Simulation summary

r²SCAN predicts that thorium(IV) nitride (Th$_{3}$N$_{4}$) in R$\bar{3}$m, #166 has a vibrational entropy (50 K) of 21.7 J/(mol K), a vibrational entropy (100 K) of 62.3 J/(mol K), a vibrational entropy (200 K) of 133.0 J/(mol K), a vibrational entropy (298 K) of 187.6 J/(mol K), a vibrational entropy (600 K) of 298.2 J/(mol K) and a vibrational entropy (1000 K) of 385.0 J/(mol K). In the lab, Th3N4 (R-3m) shows a standard entropy of 178.7 J/(mol K) (298 K).
r²SCAN gives Ca2RuO4 in P21/c a vibrational entropy (50 K) of 7.7 J/(mol K), a vibrational entropy (100 K) of 32.9 J/(mol K), a vibrational entropy (200 K) of 93.1 J/(mol K), a vibrational entropy (298 K) of 144.9 J/(mol K), a vibrational entropy (600 K) of 252.7 J/(mol K) and a vibrational entropy (1000 K) of 338.8 J/(mol K).
r²SCAN+rVV10 gives LaCuSe$_{2}$ in P2/m, #10 a vibrational entropy (50 K) of 22.0 J/(mol K), a vibrational entropy (100 K) of 63.2 J/(mol K), a vibrational entropy (200 K) of 122.8 J/(mol K), a vibrational entropy (298 K) of 160.4 J/(mol K), a vibrational entropy (600 K) of 229.2 J/(mol K) and a vibrational entropy (1000 K) of 279.6 J/(mol K).
r²SCAN+rVV10 gives aurivilliusite (Hg$_{2}$OI) a vibrational entropy (50 K) of 49.2 J/(mol K), a vibrational entropy (100 K) of 93.6 J/(mol K), a vibrational entropy (200 K) of 148.4 J/(mol K), a vibrational entropy (298 K) of 184.0 J/(mol K), a vibrational entropy (600 K) of 250.8 J/(mol K) and a vibrational entropy (1000 K) of 300.8 J/(mol K).
r²SCAN gives Pu2Pd2In in P4/mbm a vibrational entropy (50 K) of 48.5 J/(mol K), a vibrational entropy (100 K) of 114.5 J/(mol K), a vibrational entropy (200 K) of 195.0 J/(mol K), a vibrational entropy (298 K) of 243.5 J/(mol K), a vibrational entropy (600 K) of 330.0 J/(mol K) and a vibrational entropy (1000 K) of 393.5 J/(mol K).
r²SCAN predicts that α-magnesium pyrovanadate (Mg2V2O7) has a vibrational entropy (50 K) of 7 J/(mol K), a vibrational entropy (100 K) of 34 J/(mol K), a vibrational entropy (200 K) of 110 J/(mol K), a vibrational entropy (298 K) of 179 J/(mol K), a vibrational entropy (600 K) of 336 J/(mol K) and a vibrational entropy (1000 K) of 466 J/(mol K). In the lab, Mg2V2O7 (phase not stated) shows a standard entropy of 200 J/(mol K) (298 K).
r²SCAN+rVV10 predicts that InAlSeS$_{2}$ in Cmc2$_{1}$, #36 has a vibrational entropy (50 K) of 18.0 J/(mol K), a vibrational entropy (100 K) of 51.5 J/(mol K), a vibrational entropy (200 K) of 110.0 J/(mol K), a vibrational entropy (298 K) of 152.0 J/(mol K), a vibrational entropy (600 K) of 234.5 J/(mol K) and a vibrational entropy (1000 K) of 297.0 J/(mol K).
r²SCAN gives orthorhombic SrCuO$_{2}$ a vibrational entropy (50 K) of 6.0 J/(mol K), a vibrational entropy (100 K) of 25.2 J/(mol K), a vibrational entropy (200 K) of 64.4 J/(mol K), a vibrational entropy (298 K) of 95.6 J/(mol K), a vibrational entropy (600 K) of 158.8 J/(mol K) and a vibrational entropy (1000 K) of 208.4 J/(mol K).